Simulation summary

| formula | symmetry | functional | result |
|---|---|---|---|
| triclinic TlPd(SO4)2 | P-1 | r2SCAN | distance to the next valence band of its spin 0.39 eV |
| La3CoGaS7 | P63 | r2SCAN | distance to the next valence band of its spin 0.00 eV |
| NaTlMoCl6 | P-31c | r2SCAN+U+rVV10 | distance to the next valence band of its spin 0.14 eV |
| triclinic C6H16CoN10O8 | P-1 | r2SCAN+rVV10 | distance to the next valence band of its spin 0.10 eV; distance to the valence top of the other spin 0.67 eV |
| orthorhombic KCu3O(SO4)2Cl | Pnma | r2SCAN | distance to the next valence band of its spin 0.00 eV |
| orthorhombic CsMnScSe3 | Cmcm | r2SCAN+rVV10 | distance to the next valence band of its spin 0.00 eV |
| rhombohedral K3Pm3NpS8 | R-3m | r2SCAN+rVV10 | distance to the next valence band of its spin 0.17 eV |
| Li4BiNiO6 | C2 | r2SCAN+U | distance to the next valence band of its spin 0.76 eV |
| rhombohedral CmIrH6 | R-3m | r2SCAN | distance to the next valence band of its spin 0.01 eV |
| triclinic CuZnW2O8 | P1 | r2SCAN | distance to the next valence band of its spin 0.35 eV |
| trigonal SrPtRhO6 | P312 | r2SCAN | distance to the next valence band of its spin 0.18 eV |
| K2MnV2O7 | P-421m | r2SCAN+U | distance to the next valence band of its spin 0.62 eV |